DFT results

Calculations on triclinic Ca3Cm2Sb3O14 (P-1) with r2SCAN yield a cell volume V (22 atoms) of 290.6 Å³.

With r2SCAN+rVV10, we obtain for trigonal WSeS (P-3m1) a cell volume V of 117.8 Å³ and a number of formula units Z of 2.

Calculations on monoclinic AlGaIn2O6 (Cm) with MACE-MPA-0 (machine-learned potential) yield a cell volume V (20 atoms) of 245.1 Å³.

With PBEsol, we obtain for V6WMn (P4/mmm) a cell volume V (Z = 1) of 102.9 Å³.

With PET-OMAD-S (machine-learned potential), we obtain for monoclinic RhCuO2 (C2/m) a cell volume V of 92.04 Å³ and a number of formula units Z of 2.

Calculations on SrCuO2 (Cmcm) with PET-OMAD-S (machine-learned potential) yield a cell volume V (16 atoms) of 224.5 Å³.

With HSE06, we obtain for orthorhombic TiCa4SiO8 (Cmmm) a cell volume V of 319.5 Å³ and a number of atoms in the cell of 28.

Calculations on orthorhombic Nb7B2 (Pmmn) with r2SCAN yield a cell volume V of 1084 Å³ and a number of formula units Z of 8.

Calculations on tetragonal MgSrSe2 (P4/mmm) with rev-vdW-DF2 yield a cell volume V of 107.9 Å³ and a number of atoms in the cell of 4.

With HSE06, we obtain for cubic PtHf3 (Pm-3n) a cell volume V of 154.4 Å³ and a number of formula units Z of 2.

Calculations on cubic ScLiCs2Cl6 (Fm-3m) with r2SCAN yield a cell volume V of 1084 Å³, a number of atoms in the cell of 40 and a volume per atom of 27.09 Å³.

With HSE06, we obtain for tetragonal Sn4NiAu (P4/mmm) a cell volume V of 135.7 Å³ and a number of atoms in the cell of 6.

With PET-OMAD-S (machine-learned potential), we obtain for rhombohedral Ge2Sn5Si (R3m) a cell volume V (hexagonal axes) of 710.8 Å³, a number of formula units Z of 3 and a volume per atom of 29.62 Å³.

Calculations on tetragonal AgNb8 (I4/mmm) with GFN1-xTB (tight binding) yield a cell volume V (Z = 2) of 326.0 Å³.

With PBE, we obtain for rhombohedral In4P2AsBi (R3m) a cell volume V (hexagonal axes, 24 atoms) of 727.9 Å³.

With PBE, we obtain for ThMoB2 (Pnma) a cell volume V of 228.0 Å³ and a number of atoms in the cell of 16.

With PET-OMat-S (machine-learned potential), we obtain for tetragonal SrPCl (I4mm) a cell volume V (6 atoms) of 189.3 Å³.

Calculations on orthorhombic AlTa (Immm) with SevenNet-l3i5 (machine-learned potential) yield a cell volume V (8 atoms) of 140.2 Å³.

Calculations on hexagonal CuGe (P6/mmm) with PET-OMat-S (machine-learned potential) yield a cell volume V of 96.67 Å³ and a number of formula units Z of 3.

With PBEsol, we obtain for orthorhombic W3MoGe8 (Immm) a cell volume V of 357.5 Å³ and a number of formula units Z of 2.

With PBE, we obtain for KSc4Ru2Te (Cmcm) a cell volume V of 766.7 Å³ and a number of formula units Z of 4.

Calculations on monoclinic Ag2BaSiSTe3 (Cm) with r2SCANh+SOC yield a cell volume V of 485.4 Å³, a number of formula units Z of 2 and a volume per atom of 30.34 Å³.

Calculations on trigonal AlGaInP3 (P3m1) with LDA yield a cell volume V (6 atoms) of 128.9 Å³.

With r2SCAN, we obtain for tetragonal Ga2MgLa2O7 (P-421m) a cell volume V of 344.9 Å³ and a number of atoms in the cell of 24.

Calculations on cubic AgLiTe (F-43m) with r2SCAN yield a cell volume V (12 atoms) of 286.3 Å³ and a volume per atom of 23.86 Å³.

Calculations on orthorhombic GaInSe2 (Pmn21) with PBEsol yield a cell volume V of 189.1 Å³ and a number of formula units Z of 2.

With r2SCAN+U, we obtain for monoclinic CoSr2PoO6 (P21/c) a cell volume V (20 atoms) of 268.0 Å³ and a volume per atom of 13.40 Å³.

Calculations on rhombohedral SnTiHfS6 (R-3) with HSE06+D3 yield a cell volume V (hexagonal axes, Z = 6) of 1194 Å³.

Calculations on Ba2SeTe (P4/mmm) with PET-OMat-S (machine-learned potential) yield a cell volume V of 164.5 Å³ and a number of formula units Z of 1.

With HSE06, we obtain for tetragonal GaInAu2Se4 (I-4) a cell volume V of 418.1 Å³ and a number of atoms in the cell of 16.

With HISS, we obtain for orthorhombic Ge2Se3S (Fmm2) a cell volume V of 535.7 Å³ and a number of formula units Z of 4.

Calculations on V6BeSi (Pm-3) with PBE yield a cell volume V of 101.4 Å³ and a number of atoms in the cell of 8.